Calculated properties

Compound, Symmetry, Case, Theory, Result, expt.
monoclinic TiMo₃, P2/m, -, GGA-PBEsol, density 9.134 g/cm^3; mean nearest-neighbour distance 2.665 Å; a-axis lattice constant 2.749 Å; cell parameter along the b axis 4.391 Å; cell parameter along the c axis 5.144 Å; conventional-cell β 100.6 °, -
rhombohedral PbBiAsTe, R3m, -, r²SCAN+rVV10, density 8.34 g/cm^3; decomposition energy ΔEd (compound minus competing phases) 48 meV/atom; atomisation energy per atom 3.02 eV atom⁻¹, -
orthorhombic VNiH₃, Cmcm, -, r²SCAN, density 5.53 g/cm^3; decomposition energy ΔEd (compound minus competing phases) 57 meV/atom; atomisation energy per atom 3.38 eV atom⁻¹; DOS at EF 0.38 per eV per atom, -
orthorhombic Tl₂HgTe₂, Pbam, -, r²SCAN+rVV10, density 8.39 g/cm^3; decomposition energy ΔEd (compound minus competing phases) 57 meV/atom; atomisation energy per atom 2.31 eV atom⁻¹, -
cubic Mn₇PoO₁₂, Im3̄, -, r²SCAN, density 6.28 g/cm^3; decomposition energy ΔEd (compound minus competing phases) 100 meV/atom; atomisation energy per atom 4.79 eV atom⁻¹; DOS at EF 0.14 per eV per atom, -
monoclinic LiGaH₄, Cc, -, r²SCAN, density 1.56 g/cm^3; decomposition energy ΔEd (compound minus competing phases) 25 meV/atom; atomisation energy per atom 2.43 eV atom⁻¹, -
tetragonal Cs₃Ag₄Te₆, P4/mmm, non-spin-polarized, r²SCAN+rVV10, density 6.03 g/cm^3; atomisation energy per atom 2.88 eV atom⁻¹; DOS at EF 0.459 per eV per atom, -
CdPbF4, P4/mmm, -, GGA-PBEsol, density 7.335 g/cm^3; mean nearest-neighbour distance 2.399 Å; Pb–neighbour distance averaged over the 8 closest atoms 2.509 Å; Cd–neighbour distance averaged over the 8 closest atoms 2.377 Å, -
tetragonal NaBaAg₂Te₄, P4mm, -, r²SCAN+rVV10, density 6.35 g/cm^3; decomposition energy ΔEd (compound minus competing phases) 3 meV/atom; atomisation energy per atom 3.26 eV atom⁻¹; DOS at EF 0.30 per eV per atom, -
hexagonal CsAs₄O₆I, P6/mmm, -, vdW-DF3-opt2, density 4.57 g/cm^3; decomposition energy ΔEd (compound minus competing phases) -47 meV/atom, -
demicheleite-(I) (BiSI), -, -, rev-vdW-DF2, density 6.06 g/cm^3, density 6.6 g/cm³ (paraelectric phase I)
tetragonal PtAu, P4/mmm, -, GGA-PBEsol, density 20.42 g/cm^3; mean nearest-neighbour distance 2.809 Å; Pt–neighbour distance averaged over the 12 closest atoms 2.825 Å; Au–neighbour distance averaged over the 12 closest atoms 2.825 Å, -
tetragonal PdTlPb₂I, P4/mmm, -, r²SCAN+rVV10, density 9.01 g/cm^3; decomposition energy ΔEd (compound minus competing phases) 284 meV/atom; atomisation energy per atom 3.03 eV atom⁻¹; DOS at EF 0.62 per eV per atom, -
monoclinic Gd₄B₃C₄, P2/m, -, r²SCAN, density 7.42 g/cm^3; atomisation energy per atom 6.44 eV atom⁻¹; DOS at EF 0.18 per eV per atom, -
rhombohedral Li₃MnFe₃O₈, R3̄m, -, r²SCAN+U, density 4.26 g/cm^3; decomposition energy ΔEd (compound minus competing phases) 47 meV/atom, -
SnBrF, P4/nmm, -, r²SCAN+rVV10, density 5.66 g/cm^3; decomposition energy ΔEd (compound minus competing phases) 37 meV/atom; atomisation energy per atom 3.56 eV atom⁻¹, -